MS-B86bl gives Rh2CuAl (space group P4mm) a cell volume V (4 atoms) of 52.42 Å³. r2SCAN+rVV10 predicts that Cs2Pt3Se4 (space group Fmmm) has a cell volume V (Z = 4) of 1026 Å³. r2SCAN predicts that NiSbS (space group P213) has a cell volume V (Z = 4) of 208.9 Å³. HSE06 predicts that SrCa3O12 (space group C2) has a cell volume V of 410.7 Å³ and a number of formula units Z of 2. r2SCAN+rVV10 predicts that Rb3AmP2S8 (space group P21) has a cell volume V of 739.2 Å³ and a number of formula units Z of 2. PET-MAD-S 1.6+D3(BJ) (machine-learned potential) gives Ta2NiS5 (space group Cmcm) a cell volume V (Z = 4) of 628.2 Å³. PBEsol gives K2SeSO8 (space group P1) a cell volume V of 198.9 Å³ and a number of atoms in the cell of 12. PET-MAD-S 1.6 (machine-learned potential) predicts that Pb3SnS4 (space group C2/m) has a cell volume V of 420.8 Å³, a number of formula units Z of 2 and a volume per atom of 26.30 Å³. r2SCAN+rVV10 gives Sr3P2 (space group Ia-3) a cell volume V (80 atoms) of 2855 Å³. r2SCAN gives Cu8Al (space group P-31m) a cell volume V of 212.2 Å³ and a number of atoms in the cell of 18. r2SCAN+rVV10 gives Hf3Ni4Zn2 (space group C2/m) a cell volume V of 263.3 Å³ and a number of atoms in the cell of 18. LDA gives SrCa2As2 (space group P-3m1) a cell volume V of 143.3 Å³ and a number of formula units Z of 1.